First-principles data

At the r²SCAN, harmonic, at constant volume level, orthorhombic CaB2C14 in Fmm2 shows a r2SCAN harmonic phonon heat capacity at 298 K of 165 J/(mol K).
At the r²SCAN, harmonic, at constant volume level, Ti2Fe2Ir2ZnSi in P-4m2 shows a r2SCAN harmonic phonon heat capacity at 298 K of 179.2 J/(mol K).
According to r²SCAN+rVV10, harmonic, at constant volume, CuMgCdInSe4 in I-4 has a r2SCAN harmonic phonon heat capacity at 298 K of 189.6 J/(mol K).
According to r²SCAN, harmonic, at constant volume, Ag6GeO4(SO4) in I41/amd has a r2SCAN harmonic phonon heat capacity at 298 K of 314 J/(mol K).